- InGa5P3Sb2As (Pm): PET-OMat-S (machine-learned potential) cell volume 301.6 Å³, number of atoms in the cell 12, volume per atom 25.14 Å³
- rhombohedral CdCrF6 (R-3): DFT-PBEsol cell volume (hexagonal axes, 24 atoms) 326.8 Å³, volume per atom 13.62 Å³
- orthorhombic HfSnO3 (Pnma): DFT-r2SCAN cell volume 301.6 Å³, number of atoms in the cell 20
- monoclinic LiAlSiTe2Se2 (C2): r2SCAN+rVV10 cell volume 389.1 Å³, number of formula units Z 2
- tetragonal CsSc2ThTe2 (P4mm): DFT-r2SCAN cell volume (Z = 1) 194.2 Å³, volume per atom 32.36 Å³
- AgCuAl2 (P4mm): DFT (LDA) cell volume 57.78 Å³, number of formula units Z 1
- trigonal ordered Ga0.5Al0.5P (P3m1): GFN1-xTB (tight binding) cell volume (4 atoms) 87.69 Å³
- tetragonal Ta5W4 (I4/mmm): DFT-r2SCAN cell volume 305.6 Å³, number of formula units Z 2, volume per atom 16.98 Å³
- orthorhombic AlZr3Si2S3 (Pmmn): DFT-r2SCAN cell volume 314.3 Å³, number of atoms in the cell 18, volume per atom 17.46 Å³
- CuPt-ordered InAlP2 (R3m): DFT-r2SCAN cell volume (hexagonal axes) 275.7 Å³, number of formula units Z 3, volume per atom 22.98 Å³
- Bi2OSe2 (P4/nmm): r2SCAN+rVV10 cell volume 238.6 Å³, number of formula units Z 2, volume per atom 23.86 Å³
- orthorhombic RbLiBr2 (Immm): DFT-PBEsol cell volume 489.0 Å³, number of formula units Z 4
- orthorhombic Sc3AlN4 (Cmmm): PET-OMat-S (machine-learned potential) cell volume 173.4 Å³, number of formula units Z 2
- monoclinic SnGe2Si3N8 (Pm): DFT-r2SCAN cell volume (14 atoms) 167.3 Å³
- tetragonal BaCaZr2O6 (I-42m): SevenNet-l3i5+D3(BJ) (machine-learned potential) cell volume 283.1 Å³, number of formula units Z 2
- trigonal Zn4MnS5 (P3m1): r2SCAN+rVV10 cell volume 394.2 Å³, number of formula units Z 2